DFT results

tetragonal LaRu2Si2 (space group I4/mmm) was studied in r²SCAN, where its rms atomic displacement of lanthanum per Cartesian direction at 0 K equals 0.035 Å, its rms atomic displacement of ruthenium per Cartesian direction at 0 K equals 0.033 Å and its rms atomic displacement of silicon per Cartesian direction at 0 K equals 0.046 Å.
Within r²SCAN, orthorhombic KNOF2 (space group Pnma) is found to have an rms atomic displacement of potassium per Cartesian direction at 0 K of 0.064 Å, an rms atomic displacement of nitrogen per Cartesian direction at 0 K of 0.076 Å, an rms atomic displacement of oxygen per Cartesian direction at 0 K of 0.087 Å and an rms atomic displacement of fluorine per Cartesian direction at 0 K of 0.080 Å.
monoclinic ZnH2C4O4 (space group C2/c) was studied in r²SCAN, where its rms atomic displacement of zinc per Cartesian direction at 0 K equals 0.048 Å, its rms atomic displacement of hydrogen per Cartesian direction at 0 K equals 0.151 Å, its rms atomic displacement of carbon per Cartesian direction at 0 K equals 0.065 Å and its rms atomic displacement of oxygen per Cartesian direction at 0 K equals 0.070 Å.
Within r²SCAN, KClO4 (space group Pnma) is found to have an rms atomic displacement of potassium per Cartesian direction at 0 K of 0.068 Å, an rms atomic displacement of chlorine per Cartesian direction at 0 K of 0.052 Å and an rms atomic displacement of oxygen per Cartesian direction at 0 K of 0.079 Å.
Within r²SCAN, orthorhombic Cs2Zn3O4 (space group Ibam) is found to have an rms atomic displacement of cesium per Cartesian direction at 0 K of 0.046 Å, an rms atomic displacement of zinc per Cartesian direction at 0 K of 0.045 Å and an rms atomic displacement of oxygen per Cartesian direction at 0 K of 0.060 Å.
trigonal Cs3GdSb2O6 (space group P-3m1) was studied in r²SCAN, where its rms atomic displacement of cesium per Cartesian direction at 0 K equals 0.044 Å, its rms atomic displacement of gadolinium per Cartesian direction at 0 K equals 0.033 Å, its rms atomic displacement of antimony per Cartesian direction at 0 K equals 0.035 Å and its rms atomic displacement of oxygen per Cartesian direction at 0 K equals 0.067 Å.
O3-NaCoO2 (space group R-3m) was studied in r²SCAN+U, where its rms atomic displacement of sodium per Cartesian direction at 0 K equals 0.056 Å, its rms atomic displacement of cobalt per Cartesian direction at 0 K equals 0.032 Å and its rms atomic displacement of oxygen per Cartesian direction at 0 K equals 0.048 Å.
triclinic Mn(N2H5)2(SO4)2 (space group P-1) was studied in r²SCAN+U+rVV10, where its rms atomic displacement of manganese per Cartesian direction at 0 K equals 0.049 Å, its rms atomic displacement of nitrogen per Cartesian direction at 0 K equals 0.066 Å, its rms atomic displacement of hydrogen per Cartesian direction at 0 K equals 0.136 Å, its rms atomic displacement of sulfur per Cartesian direction at 0 K equals 0.046 Å and its rms atomic displacement of oxygen per Cartesian direction at 0 K equals 0.067 Å.